InNi2FeN [P4/mmm] by r2SCAN + spin-orbit coupling => orbital magnetic moment of iron with spins along c 0.052 μB, orbital magnetic moment of nickel with spins along c 0.009 μB, orbital magnetic moment of nitrogen with spins along c 0.000 μB, orbital moment per Ni atom (M ∥ a) 0.009 μB, orbital moment per N atom (M ∥ a) 0.003 μB
SrCaMgIn [F-43m] by DFT (r2SCAN) => volume-specific absorption cross-section σ_abs/V of a small sphere in H₂O (400–700 nm) 25 μm²/μm³, volume-specific absorption cross-section σ_abs/V of a small sphere in H₂O (700–1350 nm) 7.9 μm²/μm³
NaCdPO4 [I-4] by hybrid DFT (HSE06) => calculated Eg (direct) 5.495 eV
phase II Na2SO4 by DD-r2SCANH => calculated band gap 10.33 eV
LaSiP3 [Pna21], temperature: 300 by hybrid DFT (HSE06) => HSE06 BTE lattice thermal conductivity κL in the best-conducting direction at 300 K 8.80 W/mK, average isotopically pure lattice thermal conductivity at 300 K (BTE, HSE06) 5.86 W/mK, relative contribution of four-phonon processes to the scattering of heat-carrying modes at 300 K, from the Boltzmann transport equation with HSE06 3.9 %, MFP below which phonons contribute 50% of κ_lat at 300 K (HSE06, BTE) 53.8 nm, aa component of the lattice thermal conductivity tensor at 300 K (phonon Boltzmann equation, DFT-HSE06) 5.52 W/mK, HSE06-BTE κl ∥ b at 300 K 3.00 W/mK
HfZr2In [P4/mmm] by DFT (r2SCAN) => Fermi-level density of states 0.74 per eV per atom
PuRh2Na3S6 [C2/m] by DFT (r2SCAN) => magnetization M 0.00 μB per atom
Ca2AsI [R-3m] by r2SCAN+rVV10 shifted to the HSE06 gap => calculated optical absorption onset relative to Eg 0.39 eV, photon energy hν at the 10 per micron onset of direct absorption 2.89 eV, coefficient of direct absorption for 589 nm light 0.00 per μm, maximum theoretical PV efficiency for a 0.5-micrometer-thick absorber (direct absorption only) 9.2 %
Zr2Mn3Ru [P63/mmc] by DFT (r2SCAN) => V/N 16.3 Å^3/atom
Al2Sr5As6 [Pbam], (110)-oriented surface, top layer a half-occupied layer of Sr, then As, from the bulk band edges by r2SCAN+rVV10 => surface electron affinity χ 2.22 eV
IrPd2NiSi4 [Pm] by DFT (LDA) (remark: doubtful: it includes the strain energy of another functional's geometry) => formation enthalpy -0.64 eV atom⁻¹
ZrHf7O16 [P1], Hf-site Nb, 1a (0.02, 0.02, 0.5) by r2SCAN with HSE06 band edges => E(0/-) - E_VBM 4.21 eV
GaAu2BaGe [I-4m2] by mBEEF => formation enthalpy -0.67 eV atom⁻¹
RuZr5Sb2 [I4/mcm], S interstitial defect by DFT (r2SCAN) => E_bind (single S interstitial) 1.34 eV, effective volume of one added sulfur atom 28.1 Å3, change in total magnetic moment of the cell on adding one S atom 0.00 μB
P [P-1], (1-10)-oriented surface by r2SCAN+rVV10 => γ_surf 0.15 J/m2
Pb3CsBr7 [C2/m] by r2SCAN+rVV10 => Vzz at the Cs nucleus -7.70 ×10²¹ V/m², Cs quadrupolar asymmetry parameter ηQ 0.16, modulus of the cesium nuclear quadrupole coupling e²Qq/h 0.638 MHz, highest zero-field quadrupole resonance frequency of the Cs nuclei 0.136 MHz